Computed values

| crystal | space group | system | functional | remark | result | expt. |
|---|---|---|---|---|---|---|
| tetragonal EuPt2Si2 | P4/nmm, No. 129 | - | r2SCAN | - | net moment 0.00 μB per atom | - |
| trigonal Sc3Sb2Te | P-3m1, No. 164 | - | TPSS | doubtful: it includes the strain energy of another functional's geometry | energy of formation -1.09 eV per atom | - |
| AgMn(PO4)2 | C2/m | - | r2SCAN+U | has imaginary modes | most imaginary phonon frequency -72 cm-1 | - |
| orthorhombic Be2B2O5 | Pna21, No. 33 | - | r2SCAN | - | shear modulus 163 GPa; Young's modulus 387 GPa | - |
| rock-salt cadmium telluride | Fm-3m, No. 225 | - | r2SCAN+rVV10 | - | shear modulus 23.3 GPa; Young's modulus 61.5 GPa; Poisson ratio 0.32; density 7.22 g/cm³; hydrostatic bulk modulus 57.2 GPa; universal anisotropy index 0.32 | bulk modulus = 68.7 GPa (6-coordinate, high-pressure phase); CdTe (F-43m): shear modulus = 14.2 GPa, Young's modulus = 36.5 GPa, density = 5.86 g/cm³ (300 K); CdTe (zincblende, F-43m): Poisson's ratio = 0.41 |
| tetragonal ditantalum silicide | I4/mcm, No. 140 | +3% isotropic strain within the (001) plane | HSE06 | - | lowest optical phonon at the zone centre (negative if imaginary) 109.8 cm⁻¹ | - |
| monoclinic HfSSe | P21/m, No. 11 | ultrathin sheet, 2 ML | HSEsol | - | theoretical band gap 1.37 eV | - |
| rhombohedral Cd3Mg2S4Te | R3m, No. 160 | - | PET-MAD-S 1.6 (machine-learned potential) | - | bulk modulus 53 GPa | - |
| orthorhombic Rb3I2Cl | Cmcm, No. 63 | - | PBEsol | - | energy of formation -1.72 eV per atom | - |
| C8H16Au2N8Zn | C2/m | - | r2SCAN+rVV10 | - | gap slope with pressure -314 meV/GPa; theoretical gap slope with log volume 4.04 eV; theoretical least direct gap slope with log volume 4.04 eV; hydrostatic bulk modulus 12.9 GPa | - |
| orthorhombic BaPdCl4 | Pbcn, No. 60 | - | r2SCAN+rVV10 shifted to the HSE06 gap | - | refractive index at 589 nm (along a) 2.02; refractive index at 589 nm (along b) 2.10; refractive index at 589 nm (along c) 1.81 | - |
| tetragonal YTaSb | P4/nmm, No. 129 | - | PBEsol | - | density of states within about 0.2 eV of the Fermi level 0.504 states/eV per atom; shear modulus (Hill average) 45.38 GPa; Young's modulus (Hill average) 120.4 GPa; elastic constant C11 149.5 GPa; elastic constant C12 135.1 GPa; elastic constant C13 68.02 GPa | - |
| orthorhombic ordered Mg0.5Cd0.5S | Pmc21, No. 26 | - | SevenNet-l3i5 (machine-learned potential) | - | volume 24.6 Å³ per atom | - |
| Hf7S12 | P-1 | - | r2SCAN | - | states at the Fermi level 0.30 per eV per atom | - |
| KLi4NbO5 | P-1 | interstitial O | r2SCAN with HSE06 band edges | - | transition level above valence band (-1/-2) 3.14 eV; transition level below conduction band (-1/-2) 2.46 eV | - |
| Te50Ge36Si14 glass | - | - | r2SCAN+D3 | a learned potential made the glass | theoretical gap without tail states 1.113 eV | - |